Simulation summary

With r2SCAN+U, we obtain for Zn₂Mn₃O₈ (P6₃mc, #186) a m* of holes parallel to the (001) plane of 3.8 mₑ and a hole effective mass along [001] of 3.7 mₑ.